DFT results

| crystal | symmetry | method | remark | result |
|---|---|---|---|---|
| Rb2MnGeTe4 | I-42m | r2SCAN+rVV10 | - | cell volume 545.4 Å³; number of formula units Z 2 |
| Hg3Se2Te | P3m1 | PET-OMat-S (machine-learned potential) | - | unit cell volume 197.1 Å³; number of atoms in the cell 6; volume per atom 32.84 Å³ |
| Lu3Be2Si4 | C2/m | r2SCAN | - | unit cell volume 297.0 Å³; number of atoms in the cell 18 |
| Ba1 O3 Sr2 | #164 | r2SCANh | - | unit cell volume (6 atoms) 110.3 Å³ |
| C5 Fe1 O5 | #15 | rVV10 | - | cell volume V (44 atoms) 666.7 Å³ |
| Cu1 In1 O2 | #156 | PBE | - | cell volume V 57.67 Å³; number of atoms in the cell 4; volume per atom 14.42 Å³ |
| LaCuO3 | Pm-3m | r2SCAN+rVV10 | - | cell volume V 56.29 Å³; number of atoms in the cell 5 |
| Ag1 Mg3 Rh2 Y3 | #189 | r2SCAN | - | unit cell volume (Z = 1) 192.8 Å³ |
| Cd1 S2 Zn1 | #115 | PBEsol | - | volume of the conventional unit cell 87.08 Å³; number of formula units Z 1 |
| Ag1 P2 Sb1 Se6 | #5 | MACE-MPA-0+D3(BJ) (machine-learned potential) | - | unit cell volume (20 atoms) 503.7 Å³ |
| Hf1 O4 Si1 | #216 | PBE | doubtful | unit cell volume (24 atoms) 560.4 Å³; volume per atom 23.35 Å³ |
| Se1 Sn1 Te1 | #164 | PBE+D3(BJ) | - | volume of the unit cell (Z = 2) 168.5 Å³; volume per atom 28.09 Å³ |
| TaAu4Ag | P4/mmm | PBEsol | - | volume of the conventional unit cell 101.5 Å³; number of formula units Z 1; volume per atom 16.92 Å³ |
| ordered Hf0.5Zr4.5In | #123 | r2SCAN | - | volume of the unit cell (12 atoms) 272.0 Å³ |
| F2 Ge1 N2 Sr2 | #164 | PBEsol | - | cell volume (7 atoms) 128.5 Å³ |
| ordered Ga0.4Al0.6Sb | #44 | PBEsol | - | conventional cell volume 580.7 Å³; number of atoms in the cell 20 |
| Li2GeMoN4 | I-4 | r2SCAN | - | volume of the conventional unit cell 189.3 Å³; number of atoms in the cell 16 |
| Cd2SeTe | Cm | Stillinger-Weber (force field) | - | conventional cell volume 491.7 Å³; number of formula units Z 4 |
| Sc6In4S13 | C2/m | r2SCAN | - | unit cell volume 1095 Å³; number of atoms in the cell 46 |
| Ca5 S4 Se1 | #139 | LDA | - | unit-cell volume 441.6 Å³; number of formula units Z 2 |
| F6 Ga1 Li1 Pb1 | #163 | r2SCAN | - | unit cell volume 243.2 Å³; number of formula units Z 2 |
| Ca1 O12 Si4 Sr3 | #5 | r2SCAN | - | unit cell volume 540.8 Å³; number of formula units Z 2; volume per atom 13.52 Å³ |
| rock-salt SnSe | - | LDA | - | conventional cell volume 204.0 Å³; number of formula units Z 4 |
| Bi2 Se5 Sn2 | #11 | r2SCAN+rVV10 | - | volume of the unit cell (Z = 2) 504.5 Å³ |